Simulation summary

Formula, Space group, System, Functional, Result
ε-Fe2N-type ditungsten carbide, -, -, TM, density of electronic states g(E) within roughly 0.2 eV on either side of the Fermi level 0.554 states/eV per atom
LuAuGe, P63mc, uniaxially strained by -1% along [1-100], DFT-HSE06, density of electronic states g(E) within roughly 0.2 eV on either side of the Fermi level 0.114 states/eV per atom
WC-type hafnium monosulfide, -, -, TASK, density of electronic states g(E) within roughly 0.2 eV on either side of the Fermi level 0.054 states/eV per atom
TiVNbN3, P3m1, lattice parameters set to TiVCrN3 values, DFT (LDA), density of electronic states g(E) within roughly 0.2 eV on either side of the Fermi level 0.505 states/eV per atom
PtNi2Zn, I-4m2, -, DFT-HSE06, density of electronic states g(E) within roughly 0.2 eV on either side of the Fermi level 0.270 states/eV per atom; spin polarisation near the Fermi level -28.60 %; highest spin magnetic moment among all atomic sites 1.113 μ_B
W3P, Pm-3n, -, optB88-vdW, density of electronic states g(E) within roughly 0.2 eV on either side of the Fermi level 0.589 states/eV per atom
Au7Ag2, P-31m, "(0001) surface, 14.2 Å film", DFT-HSE06, density of electronic states g(E) within roughly 0.2 eV on either side of the Fermi level 0.235 states/eV per atom
HfZrSnN, P-6m2, -, DFT-r2SCAN, density of electronic states g(E) within roughly 0.2 eV on either side of the Fermi level 0.394 states/eV per atom